Computed values

Calculations on SrBiSe2F (P21/m) (temperature: 900, bands: hse06, carriers: electrons, doping: 19) with strained cells' stresses (r2SCAN+rVV10) yield a P-wave modulus (AMSET input) of 64 GPa.

Calculations on RbGe3As3 (Pnma) (temperature: 300, bands: hse06, carriers: holes, doping: 19) with strained cells' stresses (r2SCAN) yield a P-wave modulus (AMSET input) of 41 GPa.

With r²SCAN, we obtain for Ba3Sb2P (P-62m) (temperature: 600, carriers: electrons, doping: 19) a P-wave modulus (AMSET input) of 54 GPa.

Calculations on half-Heusler TiNiGe (F-43m) (temperature: 300, bands: hse06, carriers: holes, doping: 19) with strained cells' stresses (r2SCAN) yield a P-wave modulus (AMSET input) of 285 GPa.

Calculations on Rb2TlGaSn4 (Cc) (temperature: 600, bands: hse06, carriers: holes, doping: 19) with strained cells' stresses (r2SCAN) yield a P-wave modulus (AMSET input) of 61 GPa.

With strained cells' stresses (r2SCAN), we obtain for BiRhSe (P213) a P-wave modulus (AMSET input) of 195 GPa.

With strained cells' stresses (r2SCAN+rVV10), we obtain for Al2BiSb (I-42d) a P-wave modulus (AMSET input) of 91 GPa.

Calculations on half-Heusler YPtSb (temperature: 300, bands: hse06, carriers: holes, doping: 19) with strained cells' stresses (r2SCAN) yield a P-wave modulus (AMSET input) of 178 GPa.

With strained cells' stresses (r2SCAN), we obtain for ZrPtSi (F-43m) (temperature: 300, bands: hse06, carriers: holes, doping: 19) a P-wave modulus (AMSET input) of 259 GPa.

With strained cells' stresses (r2SCAN), we obtain for Bi2Nb3Te5 (I-43m) (temperature: 600, bands: hse06, carriers: holes, doping: 19) a P-wave modulus (AMSET input) of 177 GPa.

With strained cells' stresses (r2SCAN), we obtain for ordered ZnSe0.8S0.2 (R3m) a P-wave modulus (AMSET input) of 109 GPa.

With strained cells' stresses (r2SCAN+rVV10), we obtain for Ge2Te3 (P1) a P-wave modulus (AMSET input) of 23 GPa.